Computed values

According to r2SCAN, ZnMoTeO6 (P21212) has a Frohlich mass (hole) of 5.7 mₑ and an electron Fröhlich mass of 2.0 mₑ.
At the r2SCAN level, BaCu2Te2 (Pnma) shows a Frohlich mass (hole) of 0.48 mₑ and an electron Fröhlich mass of 0.71 mₑ.
At the r2SCAN level, SbSiTe3 (R-3) shows a Frohlich mass (hole) of 1.0 mₑ and an electron Fröhlich mass of 0.15 mₑ.